Computed values

With r2SCAN+rVV10, we obtain for stannite Cu₂CdSnTe₄(101) on tetragonal ZrO₂(101) an interfacial work of separation of 0.66 J/m², a minimum distance across the interface d_min of 1.97 Å and an interface dipole of 0.94 eV.